Simulation summary

Within r2SCAN, interstitial Na (Na_i) in inverse spinel MgGa2O4 (Imma, orthorhombic) (remark: may include the filling of a band, with the framework broken) is found to have a binding energy of one added Na atom of -3.11 eV.